Rb3GeSe3 (space group C2/c) by DD-RSH-CAM with spin-orbit coupling -> calculated DD-RSH-CAM Eg(min. direct) − Eg(fundamental) 0.01 eV
AuCoF6 (space group P-1), for T = 300 K by r²SCAN+U+rVV10 -> intragrain lattice thermal conductivity along a for a grain size of 100 nm 3.0 W/m-K, single-grain lattice thermal conductivity κl (b axis, 100 nm grain) 1.8 W/m-K, single-grain lattice thermal conductivity κl (c axis, 100 nm grain) 3.5 W/m-K
RhZn7 (space group Fm-3m) by r²SCAN -> λ_dip (reflectance) 450 nm, R at the reflectance dip 56 %
ordered Mg0.5Hg0.5Se (space group Cm) by r²SCAN+rVV10 -> mean vibrational wavenumber of the Mg sublattice 222 1/cm, mean vibrational wavenumber of the Hg sublattice 64 1/cm, mean vibrational wavenumber of the Se sublattice 136 1/cm
Si→Ga substitution at the NiSi2(001)/Si(001) junction interface, impurity sheet density 1.69×10¹⁴ cm⁻² by r²SCAN (remark: an idealized interface; this method failed its lab check) -> energy at the Si site in bulk NiSi2 relative to the main interface site -0.22 eV
Zr5Ge3 (space group P6_3/mcm), (0001) slab, outermost layer Zr3Ge3, subsurface 2 Zr and, on the other side, outermost layer 2 Zr, subsurface Zr3Ge3 by r²SCAN -> average surface energy 1.78 J/m², azimuthally averaged mean surface stress (tensile > 0) 1.9 N/m
zinc-blende InSb (space group F-43m), +2.4% uniaxial strain along [110] by GGA-PBEsol -> min. optical phonon freq. at Γ (imag. as negative) 170.9 1/cm
Ho3NdS6 (space group P2_1/m) by r²SCAN -> Fröhlich α (electrons) 1.55, electron polaron binding energy 59 meV, electron-polaron mass m_pol 0.97 m_0, hole Fröhlich coupling constant 1.65, h⁺ polaron binding energy 63 meV, effective mass of the hole polaron 1.0 m_0
C6H6IP (space group P2_1/m), -2.4% strain applied along the [010] axis by optB88-vdW -> hole effective mass (harmonic mean over directions) 2.816 m_0
AuKS (space group Cmcm) by r²SCAN+rVV10 -> electric field gradient Vzz at K -2.45 ×10²¹ V/m², asymmetry parameter of the electric field gradient at K 0.93, abs(CQ) for K 3.57 MHz, maximum potassium nuclear quadrupole resonance (NQR) frequency 2.03 MHz, electric field gradient Vzz at S -12.1 ×10²¹ V/m², asymmetry parameter of the electric field gradient at S 0.15
Ru6MgSi5 (space group Immm) by r²SCAN -> orbital-resolved DOS at EF for Ru 4d (eV⁻¹ per Ru atom) 0.28, orbital-resolved DOS at EF for Si 3p (eV⁻¹ per Si atom) 0.085
VSi2 (space group Fddd) by MACE-MPA-0 (machine-learned potential) -> min. optical phonon freq. at Γ (imag. as negative) 200.5 1/cm